Simulation summary

Crystal, Space group, Theory, Result
LiLu2Al, "P4/mmm, #123", r2SCAN, conventional cell volume (Z = 1) 89.80 Å³; volume per atom 22.45 Å³
BaFe2Se3, "Pnma, #62", r²SCAN+rVV10, conventional cell volume (Z = 4) 593.8 Å³
CsIO3 (cesium iodate), "Pmn2_1, #31", r2SCAN, conventional cell volume (Z = 2) 206.1 Å³
Ti2NbVSi8, "C222, #21", r2SCAN, conventional cell volume (24 atoms) 330.0 Å³
Sc6FeSe2, "P-62m, #189", r2SCAN, conventional cell volume (Z = 1) 176.2 Å³; volume per atom 19.58 Å³
Pb3Ti2W2O13, "Fmm2, #42", r²SCAN+rVV10, conventional cell volume 988.8 Å³; number of atoms in the cell 80
Cs3RbLi2BiAs, "P3m1, #156", r2SCAN, conventional cell volume 328.8 Å³; number of formula units Z 1; volume per atom 41.10 Å³
ringwoodite (magnesium orthosilicate), -, PBEsol, conventional cell volume (56 atoms) 526.9 Å³
Tm6Ni2Sb, "Immm, #71", PBE, conventional cell volume (36 atoms) 878.8 Å³
mitrofanovite Pt3Te4, -, rVV10, conventional cell volume (hexagonal axes) 522.6 Å³; number of atoms in the cell 21
half-Heusler ZrCoAs, -, LDA, conventional cell volume (Z = 4) 187.3 Å³
BaBiCuTe2Se, "Cmc2_1, #36", PBEsol, conventional cell volume (Z = 4) 707.5 Å³